[r²SCAN] Y₂HfAs₃ (P-3m1): c-axis resistivity scaling figure of merit (ρ0λ) = 44.35 10⁻¹⁶ Ω m²
[PBEsol] LaRh₂Ge₂ (I4/mmm): c-axis resistivity scaling figure of merit (ρ0λ) = 10.14 10⁻¹⁶ Ω m²
[PBEsol] ZrCuSn (P-6m2), in the unit cell of ZrCuGa: c-axis resistivity scaling figure of merit (ρ0λ) = 24.44 10⁻¹⁶ Ω m²
[PBEsol] AuIn₂Sn₂Sb (R-3m): c-axis resistivity scaling figure of merit (ρ0λ) = 11.22 10⁻¹⁶ Ω m²
[PBEsol] Ca2PdSn (P4/mmm): c-axis resistivity scaling figure of merit (ρ0λ) = 37.10 10⁻¹⁶ Ω m², Poisson's ratio (Hill) = 0.284, longitudinal sound velocity vl (polycrystalline) = 3.964 km s⁻¹, transverse sound velocity vt of the polycrystalline aggregate = 2.178 km s⁻¹, θD^el = 250.9 K
[PBEsol] ZrVB₄ (P6/mmm), in the unit cell of TaVB₄: c-axis resistivity scaling figure of merit (ρ0λ) = 10.81 10⁻¹⁶ Ω m²
[r²SCAN] MgScZr₂C (P4/mmm): c-axis resistivity scaling figure of merit (ρ0λ) = 23.35 10⁻¹⁶ Ω m²
[r²SCAN] BaAl₂H₂ (P-3m1), in the unit cell of BaGa₂H₂: c-axis resistivity scaling figure of merit (ρ0λ) = 130.7 10⁻¹⁶ Ω m²
[PBEsol] La₂Rh₃Au (R-3m), in the unit cell of La₂Rh₃Ni: c-axis resistivity scaling figure of merit (ρ0λ) = 13.28 10⁻¹⁶ Ω m²
[r²SCAN] PdIrGe (P4/nmm): c-axis resistivity scaling figure of merit (ρ0λ) = 11.54 10⁻¹⁶ Ω m²
[PBEsol] Sc₃Pd₂Au (P4/mmm), in the unit cell of Sc₃Pd₂Ni: c-axis resistivity scaling figure of merit (ρ0λ) = 8.595 10⁻¹⁶ Ω m²
[r²SCAN] Zn₂Al₃ (R-3m): c-axis resistivity scaling figure of merit (ρ0λ) = 6.533 10⁻¹⁶ Ω m²
[r²SCAN] SrMg₅ (P6/mmm): c-axis resistivity scaling figure of merit (ρ0λ) = 13.24 10⁻¹⁶ Ω m²